| formula | space group | theory | result |
|---|---|---|---|
| CsK$_{3}$Rb$_{2}$S$_{2}$Se$_{3}$Te | #1 | PBEsol | unit-cell volume (Z = 1) 438.2 Å³ |
| CoNbRbSe$_{3}$ | #11 | r²SCAN | unit-cell volume 294.4 Å³; number of atoms in the cell 12; volume per atom 24.53 Å³ |
| CaGe$_{2}$MgPd$_{2}$ | #164 | r²SCAN | unit-cell volume 113.4 Å³; number of atoms in the cell 6 |
| Ca6Zn5Sn | Immm | SG4 | unit-cell volume (24 atoms) 587.3 Å³ |
| AgMnRhSn | #216 | BLYP | unit-cell volume 286.1 Å³; number of formula units Z 4 |
| Al$_{2}$C$_{4}$Mo$_{3}$Ti$_{3}$ | #156 | MACE-MPA-0 (machine-learned potential) | unit-cell volume (Z = 1) 148.0 Å³ |
| CFeLa | #129 | PBEsol | unit-cell volume 99.50 Å³; number of formula units Z 2 |
| Ca$_{2}$P$_{4}$SrZn$_{2}$ | #12 | HSE06 | unit-cell volume 385.3 Å³; number of atoms in the cell 18 |
| Al$_{4}$NiPt$_{2}$ | #166 | r²SCAN | unit-cell volume (hexagonal axes, 21 atoms) 310.2 Å³ |
| AlB$_{2}$GaN$_{4}$ | #6 | PBEsol | unit-cell volume 65.60 Å³; number of formula units Z 1 |
| PbSSnTe | #12 | PBEsol | unit-cell volume (Z = 4) 451.2 Å³ |
| HfSn$_{2}$Te$_{8}$Zr | #119 | rev-vdW-DF2 | unit-cell volume (24 atoms) 865.1 Å³ |
| NNb$_{2}$ | #136 | r²SCAN | unit-cell volume (6 atoms) 82.13 Å³ |
| KInPo | P21/m | PET-MAD-S 1.6 (machine-learned potential) | unit-cell volume (Z = 2) 232.8 Å³; volume per atom 38.80 Å³ |
| Al$_{3}$Li$_{2}$Ni$_{3}$Sc$_{3}$Zn | #44 | PBEsol | unit-cell volume (24 atoms) 343.0 Å³ |
| As$_{2}$In$_{5}$P$_{2}$Sb | #44 | LDA | unit-cell volume 548.3 Å³; number of formula units Z 2; volume per atom 27.41 Å³ |
| Sc3YO6 | R-3 | r²SCAN | unit-cell volume (hexagonal axes, 60 atoms) 764.5 Å³; volume per atom 12.74 Å³ |
| AsNpP | #129 | r²SCAN | unit-cell volume (6 atoms) 124.1 Å³; volume per atom 20.68 Å³ |
| BNi$_{12}$Zn$_{4}$ | #229 | r²SCAN | unit-cell volume (34 atoms) 367.9 Å³ |
| AgFeO$_{4}$Se | #2 | r²SCAN+U+rVV10 | unit-cell volume 373.0 Å³; number of formula units Z 4; volume per atom 13.32 Å³ |
| CuGaSnTe$_{4}$ | #82 | PBEsol | unit-cell volume 420.9 Å³; number of formula units Z 2 |
| In$_{2}$O$_{9}$Sc$_{4}$ | #165 | PBE0 | unit-cell volume (Z = 2) 359.7 Å³ |
| Al$_{2}$S$_{4}$Sn | #70 | r²SCAN+rVV10 | unit-cell volume (224 atoms) 4973 Å³ |
| AuHgTe$_{3}$U | #63 | r²SCAN+rVV10 | unit-cell volume 696.5 Å³; number of atoms in the cell 24; volume per atom 29.02 Å³ |